Simulation summary

[r2SCAN] Pb3Zn2Te5 (space group I-4m2), on the lattice of Hg3Zn2Te5: lowest optical phonon at the zone centre (negative if imaginary) = -54.12 cm⁻¹
[r2SCAN] Mo/InAlP2(110) contact: interface energy = 1.02 J/m²
[r2SCAN] Zr5CN4 (space group I4/m): shear modulus = 165 GPa, Young's modulus = 408 GPa, Poisson ratio = 0.23, density = 7.10 g/cm³, hydrostatic bulk modulus = 256 GPa, universal anisotropy index = 0.16
[r2SCAN] strontium orthogermanate (Sr2GeO4) (space group Pna2_1): spontaneous polarisation = 1.0 μC/cm², switching barrier upper bound = 4.8 meV/atom, polar well depth upper bound = 3.8 meV/atom, non-polar reference's energy above the crystal = 3.8 meV/atom
[r2SCAN] La2RuIr3Ga4 (space group P-4m2): interband ε2 (3 eV) = 13, interband ε2 (5 eV) = 7.5
[PET-OMAD-S (machine-learned potential)] Nb2CuAl (space group I4/mmm) (remark: doubtful: it relaxed to a cell whose proportions differ from the given one's by over 8%): lowest optical phonon at the zone centre (negative if imaginary) = 141.3 cm⁻¹
[HSE06] Cs3LiMg2Br8 (space group P-3m1): calculated least direct gap = 5.52 eV, calculated band gap with spin-orbit coupling = 5.43 eV
[r2SCAN+U] AgCrMo2O8 (space group P-3m1): distance to the next valence band of its spin = 0.01 eV
[r2SCAN] Y2MgSn2 (space group P4/mbm): absorption of a small sphere in water (400 to 700 nm) = 13 μm²/μm³, absorption of a small sphere in water (700 to 1350 nm) = 5.0 μm²/μm³
[r2SCAN] Ti2CrPt(100) surface (space group P4/mmm), half a layer of Ti termination above CrPt: work function = 3.61 eV
[r2SCAN+U] monoclinic strontium cobalt tungstate: percent change of axes for 1 percent of volume (a) = 0.30, percent change of axes for 1 percent of volume (b) = 0.36, percent change of axes for 1 percent of volume (c) = 0.32
[r2SCAN shifted to the HSE06 gap] silver antimony selenide (AgSbSe2) (space group C2/c): calculated onset above band gap = 0.11 eV, onset of direct absorption at 10 per μm = 1.31 eV, direct absorption at 589 nm = 30 per μm, efficiency of an ideal solar cell 0.5 μm thick by direct absorption = 9.8 %
[r2SCAN + SOC] Ca3Rh8B6 (space group Fmmm) (remark: The undoped crystal's own electrons and holes change the coefficient by 10 μV/K or more up to 10²¹ per cm³ at 300 K, up to 10²¹ at 600 K and up to 10²¹ at 900 K, and the second set's often at heavier doping and lower temperature too. Those values, of which some even have their sign reversed, hang on the overlap, and on giving electrons and holes the same relaxation time. r2SCAN can close a real gap): undoped conductivity over relaxation time (a, 300 K) = 250 ×10¹⁸ per Ω m s, undoped conductivity over relaxation time (a, 600 K) = 250 ×10¹⁸ per Ω m s, undoped conductivity over relaxation time (a, 900 K) = 240 ×10¹⁸ per Ω m s, undoped conductivity over relaxation time (b, 300 K) = 190 ×10¹⁸ per Ω m s, undoped conductivity over relaxation time (b, 600 K) = 180 ×10¹⁸ per Ω m s, undoped conductivity over relaxation time (b, 900 K) = 180 ×10¹⁸ per Ω m s
[r2SCAN] Pt4B (space group Ccce): states at the Fermi level per eV per atom of its element (Pt 5d) = 0.41, states at the Fermi level per eV per atom of its element (B 2p) = 0.080
[a dielectric-dependent hybrid + SOC] LaAl0.5Y0.5O3/PbHfO3 interface on PbHfO3(001): hole barrier from the first layer into the second = -0.903 eV, calculated first layer's gap = 6.542 eV, calculated second layer's gap = 3.484 eV
[r2SCAN+rVV10] C12H20N6O2 (space group P-1): field gradient Vzz (O) = 12.1 ×10²¹ V/m², field gradient's asymmetry (O) = 0.81, quadrupole coupling size (O) = 7.49 MHz, highest NQR line (O) = 2.04 MHz
[HSE06] C14H22O2 (space group P21): calculated least direct gap = 5.51 eV, calculated band gap with spin-orbit coupling = 5.50 eV
[r2SCAN] Ti2Nb3CN4 (space group P-6m2): lowest optical phonon at the zone centre (negative if imaginary) = 86.52 cm⁻¹
[r2SCAN] K5TlMo4O16 (space group P2/m): volume = 16.4 Å³/atom
[r2SCAN + SOC] pseudobrookite Sc2TiO5, conduction electrons: Seebeck coefficient at 900 K (doping 1e+18 per cm³) = -851 μV/K, Seebeck coefficient at 900 K (doping 1e+19 per cm³) = -652 μV/K, Seebeck coefficient at 900 K (doping 1e+20 per cm³) = -454 μV/K, Seebeck coefficient at 900 K (doping 1e+21 per cm³) = -255 μV/K
[DD-RSH-CAM] Ca2Bi2Se5 (space group P-3m1), H at an interstitial site: transition level above valence band (+1/-1) = 1.22 eV, transition level below conduction band (+1/-1) = 0.30 eV
[r2SCAN with HSE06 band edges] 4H-silicon carbide, Li at the C position, 2a site at x = 0, y = 0, z = 0.19, growth conditions giving the lowest defect formation energy (remark: further charges may be stable): formation energy with Fermi level in mid gap = 5.87 eV
[PET-OMat-S (machine-learned potential)] Ta3Pd (space group Cmmm): lowest optical phonon at the zone centre (negative if imaginary) = 50.12 cm⁻¹
[HSE06] CuAsO4 (space group C2/c), N at the O position (site 2 of 2), N doping level: 12.5%: calculated widest gap near the Fermi level = 2.284 eV, calculated gap between filled and empty levels = 2.230 eV, net spin moment of the cell = 1 μB, largest spin moment on one atom = 0.843 μB